First-principles data

CuSb₂F₁₂ in P-1, at 300 K by r²SCAN+rVV10 → phonon thermal conductivity 1.5 W/(m K), κ_lat without phonon-isotope scattering 1.5 W/(m K), lattice thermal conductivity at a crystallite size of 100 nm 1.4 W/(m K), phononic thermal diffusivity 0.57 mm²/s, CV 2.64 MJ/(m³ K), heat-capacity-weighted relative anharmonic linewidth (% of phonon frequency) 3.7
Pt₂VS₆ in P-1, at 300 K by r²SCAN+rVV10 → lattice thermal conductivity along the a axis 0.91 W/(m K), κL along b 3.5 W/(m K), κph ∥ c 2.3 W/(m K)
Ca₂V₂O₇ in P-1, at 600 K by r2SCAN → phonon thermal conductivity 1.7 W/(m K), κ_lat without phonon-isotope scattering 1.7 W/(m K), lattice thermal conductivity at a crystallite size of 100 nm 1.6 W/(m K), phononic thermal diffusivity 0.58 mm²/s, CV 2.87 MJ/(m³ K), heat-capacity-weighted relative anharmonic linewidth (% of phonon frequency) 7.2
CaAl₂As₂O₇ in R32, at 300 K by r2SCAN → lattice thermal conductivity along the a axis 6.3 W/(m K), κL along b 6.3 W/(m K), κph ∥ c 4.6 W/(m K)
BaSr₂As₂ in P-3m1, at 300 K by r²SCAN+rVV10 → lattice thermal conductivity along the a axis 2.1 W/(m K), κL along b 2.1 W/(m K), κph ∥ c 2.2 W/(m K)
MnGe₂Se₄ in R-3m, at 300 K by r²SCAN+rVV10 (remark: metallic, and in good metals electrons carry most of the heat; the lattice part leaves out scattering by electrons, so may be too high) → phonon thermal conductivity 4.0 W/(m K), κ_lat without phonon-isotope scattering 4.1 W/(m K), lattice thermal conductivity at a crystallite size of 100 nm 3.1 W/(m K), phononic thermal diffusivity 2.2 mm²/s, CV 1.82 MJ/(m³ K), heat-capacity-weighted relative anharmonic linewidth (% of phonon frequency) 1.4
1T-SnSeS, at 600 K by r²SCAN+rVV10 → lattice thermal conductivity along the a axis 5.6 W/(m K), κL along b 5.6 W/(m K), κph ∥ c 0.91 W/(m K)
Mg₁₄ZnCoO₁₆ in P4/mmm, at 600 K by r²SCAN+U → lattice thermal conductivity along the a axis 13 W/(m K), κL along b 13 W/(m K), κph ∥ c 13 W/(m K)
trigonal Mn₃B₇O₁₃F boracite, at 300 K by r²SCAN+U → lattice thermal conductivity along the a axis 8.6 W/(m K), κL along b 8.6 W/(m K), κph ∥ c 11 W/(m K)
CoGe2 in Cmce, at 600 K by r2SCAN (remark: metallic, and in good metals electrons carry most of the heat; by r2SCAN, their part is 40 W/(m K) at 300 K; the lattice part leaves out scattering by electrons, so may be too high) → lattice thermal conductivity along the a axis 2.5 W/(m K), κL along b 3.5 W/(m K), κph ∥ c 3.5 W/(m K)
ScSbSe3 in R3m, at 600 K by r²SCAN+rVV10 → lattice thermal conductivity along the a axis 2.0 W/(m K), κL along b 2.0 W/(m K), κph ∥ c 0.71 W/(m K)
MgTiNi₂Bi₂ in I-42d, at 600 K by r2SCAN → lattice thermal conductivity along the a axis 3.3 W/(m K), κL along b 3.3 W/(m K), κph ∥ c 3.1 W/(m K)
Ni₂WSe₄ in I-42m, at 300 K by r²SCAN+rVV10 → phonon thermal conductivity 3.7 W/(m K), κ_lat without phonon-isotope scattering 3.7 W/(m K), lattice thermal conductivity at a crystallite size of 100 nm 2.6 W/(m K), phononic thermal diffusivity 2.1 mm²/s, CV 1.72 MJ/(m³ K), heat-capacity-weighted relative anharmonic linewidth (% of phonon frequency) 1.3
Sr2FeO3Cl in P4/nmm, at 600 K by r²SCAN+U → phonon thermal conductivity 2.0 W/(m K), κ_lat without phonon-isotope scattering 2.0 W/(m K), lattice thermal conductivity at a crystallite size of 100 nm 1.8 W/(m K), phononic thermal diffusivity 0.81 mm²/s, CV 2.50 MJ/(m³ K), heat-capacity-weighted relative anharmonic linewidth (% of phonon frequency) 7.0
CuGeSiP₃ in Cm, at 300 K by r2SCAN → lattice thermal conductivity along the a axis 26 W/(m K), κL along b 34 W/(m K), κph ∥ c 24 W/(m K)
WMoSe₃S in P-6m2, at 600 K by r²SCAN+rVV10 → lattice thermal conductivity along the a axis 33 W/(m K), κL along b 33 W/(m K), κph ∥ c 0.81 W/(m K)
Zn₂SiO₄ in R-3, at 600 K by r2SCAN → phonon thermal conductivity 2.9 W/(m K), κ_lat without phonon-isotope scattering 3.0 W/(m K), lattice thermal conductivity at a crystallite size of 100 nm 2.3 W/(m K), phononic thermal diffusivity 0.99 mm²/s, CV 2.98 MJ/(m³ K), heat-capacity-weighted relative anharmonic linewidth (% of phonon frequency) 3.5
kesterite Cu₂ZnSnS₄, at 300 K by r2SCAN → phonon thermal conductivity 9.4 W/(m K), κ_lat without phonon-isotope scattering 9.5 W/(m K), lattice thermal conductivity at a crystallite size of 100 nm 3.7 W/(m K), phononic thermal diffusivity 4.9 mm²/s, CV 1.91 MJ/(m³ K), heat-capacity-weighted relative anharmonic linewidth (% of phonon frequency) 2.1; vs measured: thermal conductivity 4.72 W/(m K) (300 K)
CuZn₂AlSe₄ in I-42m, at 300 K by r2SCAN → phonon thermal conductivity 8.4 W/(m K), κ_lat without phonon-isotope scattering 8.5 W/(m K), lattice thermal conductivity at a crystallite size of 100 nm 3.7 W/(m K), phononic thermal diffusivity 4.8 mm²/s, CV 1.74 MJ/(m³ K), heat-capacity-weighted relative anharmonic linewidth (% of phonon frequency) 1.4
Mn(PO₄)F in P-1, at 300 K by r²SCAN+U → phonon thermal conductivity 13 W/(m K), κ_lat without phonon-isotope scattering 13 W/(m K), lattice thermal conductivity at a crystallite size of 100 nm 8.4 W/(m K), phononic thermal diffusivity 5.3 mm²/s, CV 2.45 MJ/(m³ K), heat-capacity-weighted relative anharmonic linewidth (% of phonon frequency) 1.1
La6WO12 in R-3, at 600 K by r2SCAN → phonon thermal conductivity 2.0 W/(m K), κ_lat without phonon-isotope scattering 2.0 W/(m K), lattice thermal conductivity at a crystallite size of 100 nm 1.7 W/(m K), phononic thermal diffusivity 0.82 mm²/s, CV 2.46 MJ/(m³ K), heat-capacity-weighted relative anharmonic linewidth (% of phonon frequency) 6.3
SrFe(PO4)F2 in P21/c, at 300 K by r²SCAN+U → phonon thermal conductivity 1.3 W/(m K), κ_lat without phonon-isotope scattering 1.3 W/(m K), lattice thermal conductivity at a crystallite size of 100 nm 1.2 W/(m K), phononic thermal diffusivity 0.53 mm²/s, CV 2.49 MJ/(m³ K), heat-capacity-weighted relative anharmonic linewidth (% of phonon frequency) 3.6
scheelite-type NaReO₄, at 300 K by r2SCAN → phonon thermal conductivity 0.90 W/(m K), lattice thermal conductivity at a crystallite size of 100 nm 0.84 W/(m K), phononic thermal diffusivity 0.40 mm²/s, CV 2.27 MJ/(m³ K)
BaV2SiO8 in P-3, at 600 K by r2SCAN → phonon thermal conductivity 1.8 W/(m K), κ_lat without phonon-isotope scattering 1.8 W/(m K), lattice thermal conductivity at a crystallite size of 100 nm 1.7 W/(m K), phononic thermal diffusivity 0.68 mm²/s, CV 2.67 MJ/(m³ K), heat-capacity-weighted relative anharmonic linewidth (% of phonon frequency) 6.2